{"formula": "tetragonal Au₂Pd₅Fe", "sg": "I4/mmm", "xc": "r²SCAN", "energy above hull [meV/atom]": 48, "cohesive energy [eV/atom]": 4.09, "states at Fermi level [per eV per atom]": 0.68, "unenhanced Sommerfeld coefficient [mJ/(mol K²)]": 12.80, "density [g/cm³]": 13.31, "formation energy with spin-orbit coupling [eV/atom]": -0.099}
{"formula": "monoclinic SnHgCu₂TeS₃", "sg": "Cm", "xc": "r²SCAN", "energy above hull [meV/atom]": 70, "cohesive energy [eV/atom]": 3.14, "states at Fermi level [per eV per atom]": 0.005, "unenhanced Sommerfeld coefficient [mJ/(mol K²)]": 0.096, "density [g/cm³]": 5.95, "formation energy with spin-orbit coupling [eV/atom]": -0.312}